Computed values

Formula & Space group & Theory & Remark & Result \\
\hline
Mg$_{2}$Ni$_{3}$In$_{2}$ & No. 166 & DFT (r2SCAN) & - & main component V$_{zz}$ of the EFG tensor at Mg 1.27 ×10²¹ V/m²; EFG asymmetry parameter η at the Mg site 0.00; modulus of the magnesium nuclear quadrupole coupling e²Qq/h 6.09 MHz; maximum magnesium nuclear quadrupole resonance (NQR) frequency 1.83 MHz; main component V$_{zz}$ of the EFG tensor at In -10.1 ×10²¹ V/m²; EFG asymmetry parameter η at the In site 0.00 \\
Rb$_{2}$HgGeSe$_{4}$ & No. 121 & DFT (r2SCAN) & without LO-TO splitting & highest Γ-point phonon frequency 268 cm^-1 \\
Ni(001) on LiCl(001) (rock salt structure) & - & r2SCAN+rVV10 & - & interlayer distance at the interface 2.35 Å \\
melt-quenched amorphous S$_{71}$Si$_{29}$ & - & r2SCAN+rVV10 & a learned potential made the glass & harmonic heat capacity at 500 K 0.745 kJ/(kg K); harmonic heat capacity at 600 K 0.762 kJ/(kg K) \\
Y$_{2}$Sc$_{2}$Ge$_{2}$O & No. 139 & DFT (r2SCAN) & - & K$_{0}$ 98 GPa \\
Ca$_{5}$Si$_{2}$N$_{6}$ & No. 15 & r2SCANh & - & total magnetic moment per atom 0.00 μ_B/atom \\
NbRuRhPd & Pmmm & DFT (r2SCAN) & - & interband part of Im ε(ω) at a photon energy of 3 eV 31; interband part of Im ε(ω) at a photon energy of 5 eV 7.9 \\
Rh2HfSn & I4/mmm & DFT (r2SCAN) & - & ε′(633 nm) 16; imaginary part of the dielectric constant at a wavelength of 633 nm 20 \\